Computed values

| formula | space group | case | measured | theory | result |
|---|---|---|---|---|---|
| Cu5 Ge1 | C2/m, No. 12 | - | - | DFT (r2SCAN) | R at λ = 450 nm 59 %; R at λ = 550 nm 61 %; R at λ = 633 nm 69 %; R at λ = 650 nm 72 % |
| Ga1 Na1 O4 Si1 | P6₃, No. 173 | - | - | DFT (r2SCAN) | avg. Bader charge (Na) 0.90 e; avg. Bader charge (Ga) 1.99 e; avg. Bader charge (Si) 3.32 e; avg. Bader charge (O) -1.55 e |
| C₈H₁₆Ba₂O₁₄ | P1̄, No. 2 | - | - | r2SCAN and r2SCAN+rVV10 | ωLO,max 3599 1/cm |
| Hf1 N2 Ti1 | R3̄m, No. 166 | O on the N site (O_N), 1 of 14 replaced | - | OFR2 | substitutional energy -1.2 eV |
| Bi1 Ce2 Cs3 Te6 | C2/m, No. 12 | - | - | hybrid DFT (HSE06) | calculated minimum direct energy gap 2.80 eV |
| LaAu2(SO4)4 | C2/m | (10-1) surface, ending in 2 O over 2 O, 2 O and 2 S | - | DFT (r2SCAN) | vertical relaxation of surface oxygen (negative towards the centre of the slab) 0.25 Å |
| F6 Pd1 Se1 | R3̄, No. 148 | - | - | DFT (r2SCAN) | E(VB) − E(VB−1) in the spin channel of the valence-band maximum 0.41 eV |
| Pt2 Si1 | P6₃/mmc, No. 194 | - | Pt2 Si1 (I4/mmm): density 16.268 g/cm³ (X-ray) | DFT (r2SCAN) | ρ_calc 15.45 g/cm3; average nearest-neighbor distance 2.494 Å; cell length a 4.036 Å; c lattice constant 6.374 Å; mean first-shell distance at the Pt site 2.822 Å |